{"compound": "CuHg2BSe4", "space_group": "C2", "method": "r²SCAN", "unit cell volume [Å³]": 360.0, "number of formula units Z": 2}
{"compound": "K2Mg(TeO3)2", "space_group": "R-3m", "method": "r²SCANh", "unit cell volume (hexagonal axes) [Å³]": 546.8, "number of formula units Z": 3, "volume per atom [Å³]": 16.57}
{"compound": "Ba2IrH5", "space_group": "I4mm", "method": "GGA-PBE", "unit cell volume [Å³]": 264.6, "number of formula units Z": 2}
{"compound": "InAlZn2", "space_group": "P4/mmm", "method": "optB88-vdW", "unit cell volume [Å³]": 75.11, "number of formula units Z": 1}
{"compound": "Hf3ZrSe12", "space_group": "Cm", "method": "r²SCAN+rVV10", "unit cell volume [Å³]": 759.0, "number of formula units Z": 2}
{"compound": "Ga2PBi", "space_group": "P-4m2", "method": "GGA-PBEsol", "unit cell volume [Å³]": 101.5, "number of atoms in the cell": 4}
{"compound": "CaAg2Si2", "space_group": "I4/mmm", "method": "r²SCAN", "unit cell volume (Z = 2) [Å³]": 190.5}
{"compound": "Pb2STe", "space_group": "C2/m", "method": "GGA-PBEsol", "unit cell volume [Å³]": 706.5, "number of atoms in the cell": 24}